Calculated properties

Q: What does HSE06 give for Li₄RhZrO₆ (space group C2)?
A: The largest sphere-integrated Rh moment magnitude is 0.59 Bohr magnetons.

Task: estimate the r²SCAN result for Sr₃Al₂O₆ (space group C2/c) (temperature: 300).
Answer: lattice thermal conductivity κ_L in the c direction at room temperature from the phonon BTE with the r2SCAN functional 2.90 W/(m K)